* potassium thallium protactinium telluride (K3TlPa2Te6) (C2/m, No. 12): r2SCAN+rVV10 me* along b 7.2 mₑ, electron m* at 13° relative to the a–b plane normal 20 mₑ
* BaAgGa (P4/nmm): r²SCAN intrinsic resistivity at 300 K 71.9 μΩ·cm
* Al1 Br1 Cl4 Pb1 (C2/m, No. 12): r2SCAN+rVV10 energy above the convex hull 56 meV per atom, cohesive energy 3.49 eV/atom, density 3.25 g/cm³, energy of formation including the spin-orbit interaction -1.512 eV/atom
* Cs5HI4 (I4): r2SCAN+rVV10 effective hole mass along the crystallographic c axis 2.6 mₑ
* barium gold fluoride (BaAu2F12) (P1, No. 1): r2SCAN+rVV10 energy above the convex hull 0.0 meV per atom, cohesive energy 3.11 eV/atom, density 5.65 g/cm³, energy of formation including the spin-orbit interaction -1.776 eV/atom
* Er2 O4 Se1 Si1 (Pbcm, No. 57): r²SCAN silicon electric field gradient (Vzz) 2.36 ×10²¹ V/m², Si quadrupolar asymmetry parameter ηQ 0.14, selenium electric field gradient (Vzz) 4.83 ×10²¹ V/m², Se quadrupolar asymmetry parameter ηQ 0.95
* K2MgU2Se6 (C2/m): r2SCAN+rVV10 magnetisation μ0M 0.14 T, spin polarization at the Fermi level 100 %
* calcium actinium silicide (CaAc2Si2) (P4/mbm, No. 127): r²SCAN D(EF) 0.26 per eV per atom